Crystal & Space group & Case & Functional & Remark & Result \\
\hline
Co3CuGa4 & P4/mmm & - & DFT (r2SCAN) & - & computed band gap 0.00 eV \\
ZrSi$_{2}$/ZnS(110) interface & - & - & DFT (r2SCAN) & - & interface energy 0.15 J/m² \\
BaZnCm2S5 & I4/mcm & - & DFT (r2SCAN) & - & net moment 0.00 μB per formula unit \\
Cu$_{5}$WSi$_{4}$ & P4/mmm & - & HSE12s & doubtful & density of states within about 0.2 eV of the Fermi level 0.319 states/eV per atom \\
Ba$_{4}$Sn$_{2}$Bi$_{5}$ & P2/m & - & DFT (PBEsol) & - & energy of formation -0.72 eV per atom \\
Eu$_{3}$O$_{4}$Br & Cmcm & - & DFT (r2SCAN) & - & bulk over shear modulus 2.81; longitudinal sound speed 4.60 km/s; transverse sound speed 2.26 km/s; mean sound speed 2.54 km/s; Debye temperature 286 K; minimum lattice thermal conductivity 0.73 W/(m K) \\
BeGeAsP & Cc & - & DD-r2SCANH with spin-orbit coupling & - & computed band gap 1.34 eV \\
Ag17In9 & Cm & compare: mixture & LDA against the same mixture relaxed again & - & energy in LDA above the mixture of its competing phases 2 meV per atom \\